According to r2SCAN with HSE06 band edges, sulfur replacing oxygen in MgPt3O6 [Cmmm] (Wyckoff 8p, x = 0.21, y = 0.37, z = 0, μi fixed by the competing phases the host would decompose into) has a defect formation enthalpy with the Fermi energy at midgap of 4.43 eV. According to r2SCAN with HSE06 band edges, Li vacancy in Rb2Li2SiO4 [P-1] (site 2i at 0.43 0.19 0.44, in the growth that favours it most) (remark: further charges may be stable) has a defect formation enthalpy with the Fermi energy at midgap of 0.06 eV.